Calculated properties

## Li8GeO6 (P63cm), at 600 K
r²SCAN results
phononic part of the thermal conductivity for heat flow along the crystallographic a axis: 3.9 W m⁻¹ K⁻¹
κ_lat (b axis): 3.9 W m⁻¹ K⁻¹
lattice thermal conductivity along the c axis: 3.7 W m⁻¹ K⁻¹